| Crystal | Symmetry | System | Functional | Remark | Result |
|---|---|---|---|---|---|
| TiZrBa2O6 | P4/mmm | - | SCAN | doubtful | hole mass (harmonic mean over directions) 1.298 m_e |
| Mg5Se2Te3 | I-4m2 | - | PBEsol+D3(BJ) | doubtful | hole mass (harmonic mean over directions) 0.494 m_e |
| LiCdInSe3 | Cm | - | DFT (r2SCAN) | doubtful | hole mass (harmonic mean over directions) 0.463 m_e |
| baddeleyite (ZrO2) | - | [100]–[010] shear strain: +6.75% | mBJ | doubtful | hole mass (harmonic mean over directions) 2.748 m_e |
| NiAs-type MgTe | P6_3/mmc | (0001) in-plane biaxial strain of +1.5% | TASK | - | hole mass (harmonic mean over directions) 0.381 m_e |
| SrBaTe2 | R3m | - | DFT (PBEsol) | - | hole mass (harmonic mean over directions) 0.337 m_e; shear modulus (Hill average) 17.62 GPa; Young's modulus (Hill average) 44.92 GPa; energy relative to the P4/mmm structure 37.83 meV/atom; Poisson's ratio (Hill average) 0.275 |
| HfO3 | Cmcm | - | DFT (LDA) | doubtful | hole mass (harmonic mean over directions) 3.119 m_e |
| In3ZnAsTe4 | P1 | ordered, space group P1, 44% unlike pairs | DFT (r2SCAN) | - | hole mass (harmonic mean over directions) 0.214 m_e; energy relative to the P1 order with 50% unlike pairs 4.156 meV/atom |
| Li2MgZnAs2 | P-4m2 | - | GAM | - | hole mass (harmonic mean over directions) 0.179 m_e |
| Ba2BiNbO6 | C2/m | - | r2SCAN+rVV10 | doubtful | hole mass (harmonic mean over directions) 0.386 m_e |
| Hg3SnS4 | P-43m | (001) in-plane biaxial strain of +2% | DFT (LDA) | doubtful: the gap is so narrow that the bands may be inverted | hole mass (harmonic mean over directions) 1.108 m_e |
| Ga3BP4 | P-4m2 | - | DFT (PBEsol) | - | hole mass (harmonic mean over directions) 0.231 m_e; shear modulus (Hill average) 63.12 GPa; Young's modulus (Hill average) 156.3 GPa; elastic constant C11 188.8 GPa; elastic constant C12 36.84 GPa |
| C10H8I2N2Ni | C2/c | at the lattice parameters of C10H8I2N2Pt | rVV10 | doubtful | hole mass (harmonic mean over directions) 5.924 m_e |
| C4H6O2 | Fdd2 | P = 2 GPa | rVV10 | - | hole mass (harmonic mean over directions) 4.673 m_e |
| La4Se3S5 | P1 | - | MS1 | doubtful | hole mass (harmonic mean over directions) 0.388 m_e |
| Zn2GeSiP4 | I-42m | - | DFT (PBEsol) | - | hole mass (harmonic mean over directions) 0.216 m_e; shear modulus (Hill average) 52.08 GPa; Young's modulus (Hill average) 130.6 GPa; elastic constant C11 134.3 GPa; elastic constant C12 65.17 GPa |
| CF4 | C2/c | - | DFT (LDA) | doubtful | hole mass (harmonic mean over directions) 6.914 m_e |
| Al2SiO5 | Pnnm | P = 8 GPa | DFT (PBEsol) | - | hole mass (harmonic mean over directions) 3.102 m_e; median energy of the optical transitions 12.96 eV |
| ZnMnPbF6 | P312 | - | DFT (PBEsol) | doubtful | hole mass (harmonic mean over directions) 5.091 m_e |
| Ba2P2O7 | C2/m | - | DFT (LDA) | doubtful | hole mass (harmonic mean over directions) 2.777 m_e |
| NiC2N2SeS | Cm | - | r2SCAN+rVV10 | - | hole mass (harmonic mean over directions) 0.715 m_e; highest zone-centre vibration of the computed cell 2196 cm⁻¹; largest spin moment on one atom 1.465 μB; energy of mixing from NiC2N2S2 and NiC2N2Se2 in the C2/m structure 2.634 meV/atom |
| wurtzite AlAs | P63mc | - | DFT (PBEsol) | - | hole mass (harmonic mean over directions) 0.291 m_e |
| AlIn4P2Sb3 | C2 | [001]–[010] shear strain: +1.8% | DFT (PBEsol) | doubtful: the gap is so narrow that the bands may be inverted | hole mass (harmonic mean over directions) 0.062 m_e |
| Au2GeS3 | Cmc2_1 | - | DFT (r2SCAN) | - | hole mass (harmonic mean over directions) 0.678 m_e |